## LiNi₃O₄ (space group Pm3̄m, No. 221)
a learned potential, quasi-harmonic to first order, at constant pressure, on a structure that the potential relaxed and DFT didn't results
C_p at 300 K (MLIP): 163.2 J/(mol K)

## IrBi₂ (space group P2₁/c, No. 14)
PET-OMAD, quasi-harmonic to first order, at constant pressure (on a structure that the potential relaxed and DFT didn't) results
C_p at 300 K (MLIP): 74.1 J/(mol K)